C7H6N4Zn (C2/c, #15); r²SCAN+rVV10 and r²SCAN; frequency of the strongest IR mode: 1092 cm-1; infrared intensity I_IR of the strongest IR-active phonon: 148 km/mol; IR intensity summed over all modes: 1245 km/mol; highest polar LO phonon frequency: 3212 cm-1
CsMo2O13P3 (P2/c, #13); r²SCAN+U and HSE06; frequency of the strongest IR mode: 1036 cm-1; infrared intensity I_IR of the strongest IR-active phonon: 4125 km/mol; IR intensity summed over all modes: 18111 km/mol; highest polar LO phonon frequency: 1264 cm-1
CaSn3S4 (Pm); r²SCAN+rVV10 and r²SCAN; frequency of the strongest IR mode: 125 cm-1; infrared intensity I_IR of the strongest IR-active phonon: 1362 km/mol; IR intensity summed over all modes: 6558 km/mol; highest polar LO phonon frequency: 286 cm-1
AgYBaS3 (Cmcm, #63); r2SCAN; frequency of the strongest IR mode: 161 cm-1; infrared intensity I_IR of the strongest IR-active phonon: 763 km/mol; IR intensity summed over all modes: 2265 km/mol; highest polar LO phonon frequency: 295 cm-1
C16H20CoO10 (P-1, #2); r²SCAN+rVV10 and HSE06; frequency of the strongest IR mode: 3504 cm-1; infrared intensity I_IR of the strongest IR-active phonon: 4073 km/mol; IR intensity summed over all modes: 23723 km/mol; highest polar LO phonon frequency: 3581 cm-1
Zn5Se4S (P3m1, #156); r2SCAN; frequency of the strongest IR mode: 211 cm-1; infrared intensity I_IR of the strongest IR-active phonon: 649 km/mol; IR intensity summed over all modes: 1924 km/mol; highest polar LO phonon frequency: 330 cm-1
BiMgCa2Sb (Cmc21, #36); r²SCAN+rVV10 and r²SCAN; frequency of the strongest IR mode: 149 cm-1; infrared intensity I_IR of the strongest IR-active phonon: 423 km/mol; IR intensity summed over all modes: 1488 km/mol; highest polar LO phonon frequency: 273 cm-1
Rb2GeS3 (C2/m, #12); r²SCAN+rVV10 and r²SCAN; frequency of the strongest IR mode: 438 cm-1; infrared intensity I_IR of the strongest IR-active phonon: 311 km/mol; IR intensity summed over all modes: 1194 km/mol; highest polar LO phonon frequency: 466 cm-1
AuGeP (C2, #5); r2SCAN; frequency of the strongest IR mode: 193 cm-1; infrared intensity I_IR of the strongest IR-active phonon: 44.3 km/mol; IR intensity summed over all modes: 210 km/mol; highest polar LO phonon frequency: 431 cm-1
Ca2AsO4Cl (Pbcm, #57); r2SCAN; frequency of the strongest IR mode: 809 cm-1; infrared intensity I_IR of the strongest IR-active phonon: 566 km/mol; IR intensity summed over all modes: 3861 km/mol; highest polar LO phonon frequency: 898 cm-1
AgAsO3 (R-3, #148); r2SCAN; frequency of the strongest IR mode: 497 cm-1; infrared intensity I_IR of the strongest IR-active phonon: 1369 km/mol; IR intensity summed over all modes: 3055 km/mol; highest polar LO phonon frequency: 737 cm-1
C8H20Br2CoO6 (P-1, #2); r²SCAN+rVV10 and HSE06; frequency of the strongest IR mode: 3415 cm-1; infrared intensity I_IR of the strongest IR-active phonon: 3370 km/mol; IR intensity summed over all modes: 10328 km/mol; highest polar LO phonon frequency: 3444 cm-1
Li4SnS4 (Pnma); r2SCAN; frequency of the strongest IR mode: 365 cm-1; infrared intensity I_IR of the strongest IR-active phonon: 454 km/mol; IR intensity summed over all modes: 3455 km/mol; highest polar LO phonon frequency: 475 cm-1
RbSm2CuSe4 (Cmcm); r²SCAN+rVV10 and r²SCAN; frequency of the strongest IR mode: 167 cm-1; infrared intensity I_IR of the strongest IR-active phonon: 435 km/mol; IR intensity summed over all modes: 1761 km/mol; highest polar LO phonon frequency: 216 cm-1
NiBi2YO6 (R3, #146); r²SCAN+U and HSE06; frequency of the strongest IR mode: 256 cm-1; infrared intensity I_IR of the strongest IR-active phonon: 2915 km/mol; IR intensity summed over all modes: 9710 km/mol; highest polar LO phonon frequency: 565 cm-1
Sc2TeS2 (Immm, #71); r²SCAN+rVV10 and r²SCAN; frequency of the strongest IR mode: 293 cm-1; infrared intensity I_IR of the strongest IR-active phonon: 1582 km/mol; IR intensity summed over all modes: 4142 km/mol; highest polar LO phonon frequency: 416 cm-1
RbBS2 (R-3c, #167); r²SCAN+rVV10 and r²SCAN; frequency of the strongest IR mode: 880 cm-1; infrared intensity I_IR of the strongest IR-active phonon: 1074 km/mol; IR intensity summed over all modes: 1368 km/mol; highest polar LO phonon frequency: 927 cm-1
MoV2TiO6 (R3, #146); r²SCAN+U and HSE06; frequency of the strongest IR mode: 448 cm-1; infrared intensity I_IR of the strongest IR-active phonon: 2614 km/mol; IR intensity summed over all modes: 11996 km/mol; highest polar LO phonon frequency: 699 cm-1
grumiplucite (Bi2HgS4) (C2/m); r²SCAN+rVV10 and r²SCAN; frequency of the strongest IR mode: 98 cm-1; infrared intensity I_IR of the strongest IR-active phonon: 1769 km/mol; IR intensity summed over all modes: 4137 km/mol; highest polar LO phonon frequency: 353 cm-1
DyNaSe2 (R-3m, #166); r²SCAN+rVV10 and r²SCAN; frequency of the strongest IR mode: 147 cm-1; infrared intensity I_IR of the strongest IR-active phonon: 513 km/mol; IR intensity summed over all modes: 891 km/mol; highest polar LO phonon frequency: 225 cm-1
Pr3Si2O8Cl (C2/c, #15); r2SCAN; frequency of the strongest IR mode: 913 cm-1; infrared intensity I_IR of the strongest IR-active phonon: 1384 km/mol; IR intensity summed over all modes: 9487 km/mol; highest polar LO phonon frequency: 1036 cm-1
InLa5Te8 (I-4, #82); r²SCAN+rVV10 and r²SCAN; frequency of the strongest IR mode: 106 cm-1; infrared intensity I_IR of the strongest IR-active phonon: 1068 km/mol; IR intensity summed over all modes: 3656 km/mol; highest polar LO phonon frequency: 163 cm-1
Li2VO6P (Pna21, #33); r2SCAN; frequency of the strongest IR mode: 1109 cm-1; infrared intensity I_IR of the strongest IR-active phonon: 715 km/mol; IR intensity summed over all modes: 6980 km/mol; highest polar LO phonon frequency: 1180 cm-1
CaMnTiP3O12 (Cc, #9); r²SCAN+U and HSE06; frequency of the strongest IR mode: 921 cm-1; infrared intensity I_IR of the strongest IR-active phonon: 2142 km/mol; IR intensity summed over all modes: 21945 km/mol; highest polar LO phonon frequency: 1260 cm-1
ZrHfBa2O6 (Fm-3m, #225); r2SCAN; frequency of the strongest IR mode: 190 cm-1; infrared intensity I_IR of the strongest IR-active phonon: 6384 km/mol; IR intensity summed over all modes: 12705 km/mol; highest polar LO phonon frequency: 686 cm-1
CaO2H2 (P-3m1, #164); r²SCAN+rVV10 and r²SCAN; frequency of the strongest IR mode: 283 cm-1; infrared intensity I_IR of the strongest IR-active phonon: 1394 km/mol; IR intensity summed over all modes: 2021 km/mol; highest polar LO phonon frequency: 3803 cm-1
MgBeSn2P4 (I-4); r2SCAN; frequency of the strongest IR mode: 477 cm-1; infrared intensity I_IR of the strongest IR-active phonon: 1102 km/mol; IR intensity summed over all modes: 3103 km/mol; highest polar LO phonon frequency: 532 cm-1
MnBiSe2Br (Pnma, #62); r²SCAN+rVV10 and PBEsol+U; frequency of the strongest IR mode: 118 cm-1; infrared intensity I_IR of the strongest IR-active phonon: 395 km/mol; IR intensity summed over all modes: 1443 km/mol; highest polar LO phonon frequency: 228 cm-1
CaH2P2O7 (C2/c); r2SCAN; frequency of the strongest IR mode: 2771 cm-1; infrared intensity I_IR of the strongest IR-active phonon: 5919 km/mol; IR intensity summed over all modes: 13173 km/mol; highest polar LO phonon frequency: 2923 cm-1
CrMn3O8 (P63mc, #186); r²SCAN+U and HSE06; frequency of the strongest IR mode: 477 cm-1; infrared intensity I_IR of the strongest IR-active phonon: 9138 km/mol; IR intensity summed over all modes: 16221 km/mol; highest polar LO phonon frequency: 743 cm-1
TiCa2O4 (Pnma, #62); r2SCAN; frequency of the strongest IR mode: 681 cm-1; infrared intensity I_IR of the strongest IR-active phonon: 1094 km/mol; IR intensity summed over all modes: 4952 km/mol; highest polar LO phonon frequency: 824 cm-1
ZrHf2Ca3N6 (C2/m, #12); r2SCAN; frequency of the strongest IR mode: 248 cm-1; infrared intensity I_IR of the strongest IR-active phonon: 6645 km/mol; IR intensity summed over all modes: 23885 km/mol; highest polar LO phonon frequency: 614 cm-1